First-principles data

HfCrRuAl (#216)
functional: r²SCAN
cell volume V: 247.5 Å³
number of formula units Z: 4

FeVTe₄ (#31)
functional: r²SCAN+rVV10
cell volume V: 598.1 Å³
number of formula units Z: 4

Cs₂Tl₂PdSn₂Te₉ (#127)
functional: r²SCAN+rVV10
cell volume V: 1124 Å³
number of atoms in the cell: 32

theta-Al₂O₃ (#12)
functional: r²SCAN+rVV10
cell volume V (Z = 4): 186.0 Å³

TiRh₆Au₂ (#71)
functional: r²SCAN
cell volume V (18 atoms): 264.0 Å³
volume per atom: 14.67 Å³

ordered Hf₀.₅Ti₀.₅Pt₅ (#12)
functional: r²SCAN
cell volume V: 373.1 Å³
number of atoms in the cell: 24

GeBiSbTe₄ (#119)
functional: GGA-PBEsol
cell volume V: 437.6 Å³
number of formula units Z: 2

NiAlF₅ (#71)
functional: MACE-MPA-0 (machine-learned potential)
cell volume V: 163.9 Å³
number of formula units Z: 2

Ba2CmO4 (Pbam)
functional: r²SCAN
cell volume V (14 atoms): 256.8 Å³

Zn₃MoO₆ (#33)
functional: r²SCAN+rVV10
cell volume V: 436.0 Å³
number of formula units Z: 4

RhCuBe₂ (#123)
functional: r²SCAN
cell volume V: 40.76 Å³
number of formula units Z: 1

Sc₄PtCu₂Al (#166)
functional: r²SCAN
cell volume V (hexagonal axes, 24 atoms): 427.4 Å³

In₃Al₄P₂As₅ (#8)
functional: N12
cell volume V: 664.2 Å³
number of atoms in the cell: 28

B20 CoSi (P213)
functional: optB86b-vdW
cell volume V (Z = 4): 86.16 Å³

CuPtSbSe₃ (#4)
functional: r²SCAN
cell volume V: 247.6 Å³
number of formula units Z: 2
volume per atom: 20.63 Å³

Au₃Ga₂ (#164)
functional: GGA-PBEsol
remark: doubtful
cell volume V: 91.92 Å³
number of formula units Z: 1

cubic Laves phase ThRu₂
functional: GGA-PBE
cell volume V (Z = 8): 451.0 Å³

ordered Ga₁.₅Al₀.₅AsBi (#8)
functional: GGA-PBE
cell volume V: 452.3 Å³
number of atoms in the cell: 16

La₃GaHf₅Se₃S₁₀ (#12)
functional: r²SCAN
cell volume V: 2060 Å³
number of atoms in the cell: 88

InTiF4 (Cmcm)
functional: r²SCAN+U
cell volume V: 376.3 Å³
number of formula units Z: 4

ScPt₂Ag (#139)
functional: vdW-DF-cx
cell volume V (8 atoms): 130.1 Å³
volume per atom: 16.27 Å³

HfNb3O8 (Pmmm)
functional: GGA-PBEsol
cell volume V: 142.4 Å³
number of formula units Z: 1

Ag2ZnGeS4 (I-42m)
functional: GGA-PBEsol
cell volume V (Z = 2): 333.7 Å³

Rb₂GeTe₃ (#12)
functional: r²SCAN+rVV10
cell volume V (24 atoms): 980.6 Å³